HfSe2 (P21/c) was studied in DFT (PBEsol), where its unit cell volume equals 268.1 Å³ and its number of formula units Z equals 4. Sr3WO6 (Pnma) was studied in r2SCAN+U, where its unit cell volume (Z = 8) equals 1143 Å³ and its volume per atom equals 14.29 Å³. Within PET-OMAD-S (machine-learned potential), WHf2Si2C5 (R3m) is found to have a unit cell volume (hexagonal axes, Z = 3) of 388.5 Å³. Within r2SCAN+rVV10, NpRhGa5 (P4/mmm) is found to have a unit cell volume (Z = 1) of 125.0 Å³. SnGeSi14 (P-4m2) was studied in DFT (PBEsol), where its unit cell volume (16 atoms) equals 336.2 Å³ and its volume per atom equals 21.02 Å³. FeAl2O4 (Fd-3m) was studied in RPBE, where its unit cell volume equals 567.8 Å³ and its number of atoms in the cell equals 56. Within r2SCAN meta-GGA, MgTiRhIn (P4mm) is found to have a unit cell volume of 70.80 Å³ and a number of atoms in the cell of 4. Within DFT (PBEsol), ZnRh2NiC (P4/mmm) is found to have a unit cell volume (5 atoms) of 59.05 Å³. Within r2SCAN+rVV10, C2H5N11O2 (P-1) is found to have a unit cell volume of 399.6 Å³ and a number of atoms in the cell of 40. Within r2SCAN+rVV10, Bi8Te7 (C2/m) is found to have a unit cell volume of 1048 Å³, a number of atoms in the cell of 30 and a volume per atom of 34.94 Å³. Within r2SCAN meta-GGA, RbNaCdSe2 (I-4m2) is found to have a unit cell volume (Z = 2) of 293.8 Å³. Within DFT (PBE), C15 YRh2 is found to have a unit cell volume (24 atoms) of 429.8 Å³ and a volume per atom of 17.91 Å³.